- CoAsO<sub>2</sub>Cl (P2<sub>1</sub>/m): r2SCAN+U per-atom electron population of the occupied O(2p) states 5.0, oxygen 2p band centre (filled states only, valence band top at zero) -4.02 eV, per-atom electron population of the occupied Cl(3p) states 5.6, chlorine 3p band centre (filled states only, valence band top at zero) -2.85 eV
- β-MoTe<sub>2</sub>, isolated Mn impurity: r2SCAN+rVV10 (remark: it replaces Mo; with a chemical potential of -0.87 eV for the replaced atom) ΔH<sub>sol</sub> (elemental solute reference) -0.46 eV